Computed values

Within HSE06, BaHfP2O8 [P-3m1] is found to have a unit-cell volume (Z = 1) of 182.3 Å³ and a volume per atom of 15.19 Å³.

SbSeI [Pnma] was studied in PBE+D3, where its unit cell volume equals 391.3 Å³ and its number of formula units Z equals 4.

Zn5HgS4Te2 [Cm] was studied in PET-MAD-S 1.6 (machine-learned potential), where its volume of the conventional unit cell (24 atoms) equals 562.7 Å³ and its volume per atom equals 23.44 Å³.

Fe2LiOF5 [I4_1md] was studied in r²SCAN+U, where its unit cell volume equals 775.4 Å³ and its number of formula units Z equals 8.

Within r²SCAN+rVV10, SnTl2F2Br2Cl2 [C2/m] is found to have a unit-cell volume of 461.3 Å³ and a number of atoms in the cell of 18.

Within r²SCAN+U, calcium ferrite [Cmcm] is found to have a unit cell volume of 299.9 Å³, a number of atoms in the cell of 28 and a volume per atom of 10.71 Å³.

cubic Laves phase Ni2Hf was studied in PBEsol, where its cell volume equals 319.1 Å³ and its number of formula units Z equals 8.

Within optPBE-vdW, ZrScAg2Ga2 [C2/m] is found to have a volume of the unit cell (Z = 2) of 225.9 Å³.